formula & space group & system & measured & theory & remark & result \\
\hline
cubic lithium copper silicide (LiCu2Si) & Fm-3m & at 10 GPa & - & DFT-PBEsol & - & lowest zone-centre optic mode frequency (negative when imaginary) 170.3 cm-1; mean coefficient of linear thermal expansion at room temperature 11.84 10⁻⁶/K; Grüneisen constant γ at room temperature 1.768; constant-pressure heat capacity at room temperature 86.20 J/(mol K); entropy at 298.15 K 96.44 J/(mol K) \\
orthorhombic La4CBiTe & Cmcm & - & - & r2SCAN+rVV10 & - & energy above the ground-state hull 104 meV per atom; E_coh 5.16 eV per atom; total density of states (TDOS) at EF 0.59 per eV per atom; bare electronic specific heat coefficient γ 9.73 mJ/(mol K²); mass per unit volume 7.05 g/cm3; spin-orbit-corrected formation energy per atom -0.910 eV per atom \\
orthorhombic Mn-Ni compound MnNi2 & Pnma & - & - & DFT-r2SCAN & - & energy above the ground-state hull 56 meV per atom; E_coh 4.35 eV per atom; total density of states (TDOS) at EF 0.56 per eV per atom; bare electronic specific heat coefficient γ 3.99 mJ/(mol K²); mass per unit volume 8.23 g/cm3 \\
monoclinic titanium vanadium silicide (Ti2V3Si4) & P2_1/c & - & - & DFT-r2SCAN & - & energy above the ground-state hull 0.0 meV per atom; E_coh 5.42 eV per atom; total density of states (TDOS) at EF 0.45 per eV per atom; bare electronic specific heat coefficient γ 9.54 mJ/(mol K²); mass per unit volume 4.86 g/cm3 \\
amorphous 70.1HfO2–29.9La2O3 (mol%) & - & - & - & r2SCAN+rVV10 & a learned potential made the glass & vibrational entropy at room temperature 2.80 k_B per atom; ZPE 58.8 meV per atom \\
CoFe7B4 & Amm2 & - & - & PBEsol+DMFT & - & electronic specific heat coefficient 142.3 mJ/(mol K²) \\
orthorhombic Sr-Au-Zn-Al compound SrAuZn2Al & Imm2 & - & - & DFT-r2SCAN & - & energy above the ground-state hull 31 meV per atom; E_coh 2.81 eV per atom; total density of states (TDOS) at EF 0.49 per eV per atom; bare electronic specific heat coefficient γ 5.80 mJ/(mol K²); mass per unit volume 7.07 g/cm3; spin-orbit-corrected formation energy per atom -0.467 eV per atom \\
rock-salt scandium nitride (ScN) & Fm-3m & - & linear thermal expansion coefficient = 8.1 10⁻⁶/K (Debye-Scherrer X-ray diffraction), heat capacity = 37 J/(mol K), standard entropy = 30 J/(mol K) & DFT-PBEsol & - & mean coefficient of linear thermal expansion at room temperature 7.638 10⁻⁶/K; Grüneisen constant γ at room temperature 1.752; constant-pressure heat capacity at room temperature 38.18 J/(mol K); entropy at 298.15 K 29.92 J/(mol K) \\
Ga3AlP2N2 & Cmm2 & - & - & DFT-r2SCAN & - & lowest zone-centre optic mode frequency (negative when imaginary) 128.1 cm-1; mean coefficient of linear thermal expansion at room temperature 4.923 10⁻⁶/K; Grüneisen constant γ at room temperature 0.857; constant-pressure heat capacity at room temperature 159.44 J/(mol K); entropy at 298.15 K 162.72 J/(mol K) \\
CaMg2AsP & P3m1 & - & - & DFT-r2SCAN & - & phonon entropy Sph(50 K) 8.0 J/(mol K); phonon entropy Sph(100 K) 36.5 J/(mol K); phonon entropy Sph(200 K) 95.0 J/(mol K); phonon entropy Sph(298 K) 138.5 J/(mol K); phonon entropy Sph(600 K) 221.0 J/(mol K); phonon entropy Sph(1000 K) 284.0 J/(mol K) \\
tetragonal nickel gallium silicide (NiGaSi) & P4/nmm & - & - & DFT-r2SCAN & - & energy above the ground-state hull 0.0 meV per atom; E_coh 4.43 eV per atom; total density of states (TDOS) at EF 0.30 per eV per atom; bare electronic specific heat coefficient γ 2.10 mJ/(mol K²); mass per unit volume 6.28 g/cm3 \\
monoclinic potassium lithium ruthenium oxide (KLiRu2O8) & C2/m & - & - & DFT-r2SCAN & - & energy above the ground-state hull 52 meV per atom; E_coh 4.33 eV per atom; total density of states (TDOS) at EF 0.59 per eV per atom; bare electronic specific heat coefficient γ 16.8 mJ/(mol K²); mass per unit volume 3.32 g/cm3 \\